r²SCAN predicts that CuF8Ni2Sr (space group Cmmm) has a unit cell volume (24 atoms) of 314.6 Å³.

PET-OMAD-S (machine-learned potential) gives Tl2SBr5Cl (space group I4mm) a unit-cell volume of 498.2 Å³ and a number of atoms in the cell of 18.

r²SCAN gives LuO6Pu2 (space group Immm) a unit-cell volume of 224.3 Å³ and a number of atoms in the cell of 18.

PBE+U predicts that CoCs3F9Zn2 (space group P6_3/mmc) has a unit cell volume of 494.4 Å³, a number of atoms in the cell of 30 and a volume per atom of 16.48 Å³.